* film of Cu (111) on Li3TaO4 (001): r2SCAN+rVV10 (remark: this method failed a lab check: work of separation) work of separation W_sep 0.763 J/m^2
* orthorhombic CrWB8 (Pmn21), under an applied pressure of 8 GPa: r2SCAN meta-GGA cell volume per atom 7.8 Å^3/atom
* single-layer Bi2Se3/Al (100) interface: r2SCAN+rVV10 unrelaxed work of separation W_sep 0.491 J/m^2, interlayer spacing at the contact 2.73 Å, work function Φ of the contact 4.368 eV, change in vacuum level upon adsorption of the 2D material 0.292 eV
* Ca2Cu4Si3P (P4mm): r2SCAN meta-GGA C11 188 GPa, C12 40.0 GPa, C13 66.7 GPa, C33 194 GPa, C44 74.9 GPa, C66 49.7 GPa
* ZrTe (P-6m2): WC min. optical phonon freq. at Γ (imag. as negative) 200.7 cm⁻¹
* monoclinic ZnBe2Te3 (Cc): r2SCAN meta-GGA ΔHf -0.49 eV atom⁻¹
* tetragonal ZrIr2Li (P4/mmm), at the lattice parameters of ZrIr2Zn: HSE06 hybrid DFT (remark: doubtful) average electron speed at the Fermi level 5.288 10⁵ m/s
* monoclinic Na4Sn3S8 (C2/c): r2SCAN meta-GGA cell volume per atom 24.5 Å^3/atom
* LuIrSi (Pnma): r2SCAN meta-GGA C11 275 GPa, C12 84.3 GPa, C13 126 GPa, C22 286 GPa, C23 139 GPa, C33 257 GPa
* HfZr4C5 (I4/mmm): PBEsol with spin–orbit coupling intraband plasma frequency Ωp 3.0 eV, rms electron speed at EF 0.60 ×10⁶ m/s, Fermi-level density of states g(EF) summed over spin 0.12 per eV per atom, λep 0.16, transport e-ph coupling strength (λtr) 0.18, phonon energy ħω where cumulative λtr(ω) reaches λtr/2 57 meV
* Ga2AlTe3 (C2/m): r2SCAN+rVV10 Te 5p PDOS per atom integrated over occupied states 4.2, VBM-referenced center of mass of the occupied Te 5p partial DOS -2.67 eV
* hexagonal BaSrNi4Ge2 (P-6m2), (10-10) surface, BaNi2-terminated, with SrNi2 beneath: r2SCAN meta-GGA electron work function 2.68 eV